| Formula | Symmetry | Functional | Result |
|---|---|---|---|
| BMnTa | Pmma | r2SCAN | mean Bader atomic volume of tantalum 12.2 Å³; mean Bader atomic volume of manganese 11.1 Å³; mean Bader atomic volume of boron 9.7 Å³ |
| CsKPdTe₂ | Imm2 | r2SCAN+rVV10 | mean Bader atomic volume of cesium 37.0 Å³; mean Bader atomic volume of potassium 24.8 Å³; mean Bader atomic volume of palladium 25.7 Å³; mean Bader atomic volume of tellurium 44.5 Å³ |